{"formula": "Nb₂CoSb", "sg": "No. 11", "xc": "PET-OMat-S (machine-learned potential)", "conventional cell volume [Å³]": 141.6, "number of atoms in the cell": 8}
{"formula": "ordered CuIn₀.₅Al₀.₅O₂", "sg": "No. 164", "xc": "rSCAN", "conventional cell volume (8 atoms) [Å³]": 93.91}
{"formula": "SrMoO₂S", "sg": "No. 123", "xc": "MACE-MPA-0 (machine-learned potential)", "conventional cell volume (Z = 1) [Å³]": 86.06}
{"formula": "KMg₄PAs₂", "sg": "No. 123", "xc": "r2SCAN", "conventional cell volume (8 atoms) [Å³]": 197.5}
{"formula": "CsPdAgAs₂", "sg": "No. 11", "xc": "r2SCAN", "conventional cell volume [Å³]": 312.4, "number of formula units Z": 2, "volume per atom [Å³]": 31.24}
{"formula": "Y3Te2Se", "sg": "I4/mmm", "xc": "SevenNet-0 (machine-learned potential)", "conventional cell volume (Z = 2) [Å³]": 334.7, "volume per atom [Å³]": 27.89}
{"formula": "MgScPdNi", "sg": "No. 216", "xc": "vdW-DF-cx", "conventional cell volume [Å³]": 251.7, "number of formula units Z": 4, "volume per atom [Å³]": 15.73}
{"formula": "Cs₂GeBr₅I", "sg": "No. 107", "xc": "r2SCAN", "conventional cell volume (18 atoms) [Å³]": 665.3}
{"formula": "Ga₄BNP₄", "sg": "No. 160", "xc": "PBEsol", "conventional cell volume (hexagonal axes) [Å³]": 495.5, "number of formula units Z": 3}
{"formula": "In₅As₃P₂", "sg": "No. 5", "xc": "r2SCAN", "conventional cell volume [Å³]": 547.0, "number of formula units Z": 2}
{"formula": "AgTaO3", "sg": "Pm-3m", "xc": "AM05", "conventional cell volume (Z = 1) [Å³]": 61.74, "volume per atom [Å³]": 12.35}
{"formula": "Zr₃Ru", "sg": "No. 71", "xc": "optB88-vdW", "conventional cell volume [Å³]": 159.4, "number of formula units Z": 2}
{"formula": "Ti(SO₄)(SeO₃)", "sg": "No. 147", "xc": "r2SCAN+rVV10", "conventional cell volume [Å³]": 260.0, "number of atoms in the cell": 20}
{"formula": "Ge₂N₂O", "sg": "No. 9", "xc": "PET-OMAD-S (machine-learned potential)", "conventional cell volume [Å³]": 192.4, "number of formula units Z": 4}
{"formula": "Li₇Sn₂", "sg": "No. 74", "xc": "r2SCAN", "conventional cell volume [Å³]": 656.3, "number of atoms in the cell": 36}
{"formula": "Ni₂RhAl₄", "sg": "No. 166", "xc": "PBEsol", "conventional cell volume (hexagonal axes, 21 atoms) [Å³]": 281.7, "volume per atom [Å³]": 13.42}
{"formula": "BaPbSr₂Hf₄O₁₂", "sg": "No. 123", "xc": "PBE", "conventional cell volume [Å³]": 286.9, "number of atoms in the cell": 20, "volume per atom [Å³]": 14.35}
{"formula": "Al₇P₂As₅", "sg": "No. 160", "xc": "PET-OMat-S (machine-learned potential)", "conventional cell volume (hexagonal axes, Z = 3) [Å³]": 955.3}
{"formula": "In3P2As", "sg": "I-4m2", "xc": "vdW-DF2", "conventional cell volume (Z = 2) [Å³]": 362.4, "volume per atom [Å³]": 30.20}
{"formula": "W₂SO₉", "sg": "No. 65", "xc": "BLYP", "conventional cell volume [Å³]": 337.5, "number of formula units Z": 2, "volume per atom [Å³]": 14.06}
{"formula": "La₂RhPt₃Si₄", "sg": "No. 115", "xc": "r2SCAN", "conventional cell volume [Å³]": 180.4, "number of formula units Z": 1}
{"formula": "Ta5Ru", "sg": "Cmmm", "xc": "PBEsol", "conventional cell volume (Z = 2) [Å³]": 201.4}
{"formula": "Ta₂GeSi₃", "sg": "No. 38", "xc": "r2SCAN", "conventional cell volume [Å³]": 178.8, "number of formula units Z": 2}
{"formula": "ordered In₀.₅Ga₀.₅As₀.₅Sb₀.₅", "sg": "No. 25", "xc": "PET-OMAD-S (machine-learned potential)", "conventional cell volume (4 atoms) [Å³]": 113.4, "volume per atom [Å³]": 28.36}